Simulation summary

r2SCAN run on Ga4AuIrY2 [#38] finished: Bader volume averaged over Y sites = 15.2 Å^3, Bader volume averaged over Ir sites = 25.0 Å^3, Bader volume averaged over Au sites = 24.6 Å^3, Bader volume averaged over Ga sites = 17.1 Å^3